Calculated properties

antifluorite magnesium germanide [No. 225], Co_Mg by r2SCAN with HSE06 band edges → unpaired electrons (charge 0) 3, unpaired electrons (charge -1) 2
ScInS3 [No. 36], S_In by r2SCAN+rVV10 with HSE06 band edges → unpaired electrons (charge +1) 0.00, unpaired electrons (charge 0) 1, unpaired electrons (charge -1) 0.00